Computed values

Compound	Symmetry	Theory	Result
AlTa2HfC4	P1, triclinic	MACE-MPA-0 (machine-learned potential)	unit cell volume (16 atoms) 180.3 Å³
MgNi2RhB	P4/mmm	r2SCAN	unit cell volume (Z = 1) 59.55 Å³